With SCAN, we obtain for CsBiGeS4 (P21/c) a conventional cell volume of 823.2 Å³ and a number of formula units Z of 4. With r²SCAN+U, we obtain for Ni-lizardite (nickel silicate hydroxide) a conventional cell volume of 177.1 Å³ and a number of atoms in the cell of 18. Calculations on BaSr3Li4Sb4 (C2/m) with BLYP yield a conventional cell volume of 737.3 Å³ and a number of formula units Z of 2. With r²SCAN+D3(BJ), we obtain for Cu2ZrTe3 (C2/m) a conventional cell volume of 592.2 Å³, a number of atoms in the cell of 24 and a volume per atom of 24.68 Å³. Calculations on LuCuSn (P63/mmc) with r²SCAN yield a conventional cell volume (6 atoms) of 123.1 Å³. Calculations on PI3 (R-3) with r²SCAN+D3(BJ) yield a conventional cell volume (hexagonal axes) of 950.3 Å³ and a number of formula units Z of 6. Calculations on Ca2PdAlO6 (P21/c) with r²SCAN yield a conventional cell volume of 214.8 Å³ and a number of atoms in the cell of 20. Calculations on GeSe (germanium selenide) (Cmcm) with r²SCAN+D4 yield a conventional cell volume of 212.3 Å³, a number of formula units Z of 4 and a volume per atom of 26.54 Å³. With r²SCAN0, we obtain for SrZn6Pd7F42 (R-3) a conventional cell volume (hexagonal axes, 168 atoms) of 2082 Å³. Calculations on MgInAlSe2S2 (C2) with r²SCAN yield a conventional cell volume (Z = 2) of 360.3 Å³. With PET-OMat-S (machine-learned potential), we obtain for MoRuIrO6 (P3m1) a conventional cell volume (Z = 1) of 89.57 Å³. Calculations on ZrTiF6 (Fm-3m) with r²SCAN+rVV10 yield a conventional cell volume of 549.1 Å³, a number of formula units Z of 4 and a volume per atom of 17.16 Å³. With optB86b-vdW, we obtain for LuNiGa (P-6m2) a conventional cell volume (Z = 1) of 51.79 Å³. With SevenNet-l3i5 (machine-learned potential), we obtain for K4BeP2 (R-3m) a conventional cell volume (hexagonal axes, 21 atoms) of 677.2 Å³ and a volume per atom of 32.25 Å³. Calculations on Be2STe (I-42d) with PBEsol yield a conventional cell volume of 283.7 Å³ and a number of formula units Z of 4. With HSE06, we obtain for V8Au (I4/mmm) a conventional cell volume of 242.2 Å³ and a number of atoms in the cell of 18. With r²SCAN, we obtain for BaCu2SnSe4 (CBTSe) (Ama2) a conventional cell volume (Z = 4) of 854.4 Å³. Calculations on Ba20AgW6ReO42 (R-3) with r²SCANh yield a conventional cell volume (hexagonal axes) of 3404 Å³, a number of formula units Z of 3 and a volume per atom of 16.21 Å³. With r²SCAN+rVV10, we obtain for Na3Ca2UTe6 (C2/m) a conventional cell volume (Z = 2) of 760.1 Å³ and a volume per atom of 31.67 Å³. Calculations on Ca3Mg7Pt4 (C2/m) with r²SCAN yield a conventional cell volume of 598.4 Å³, a number of formula units Z of 2 and a volume per atom of 21.37 Å³. With rev-vdW-DF2, we obtain for Sn5MgSe6 (P4mm) a conventional cell volume (12 atoms) of 329.0 Å³. Calculations on KSn3SbTe5 (R-3m) with r²SCAN+rVV10 yield a conventional cell volume (hexagonal axes, 60 atoms) of 1997 Å³. Calculations on NiO (nickel oxide) (R-3m) with PBEsol+U yield a conventional cell volume (hexagonal axes, 6 atoms) of 51.84 Å³. Calculations on Tl4Ta2S11 (P-1) with vdW-DF-cx yield a conventional cell volume (Z = 2) of 850.3 Å³.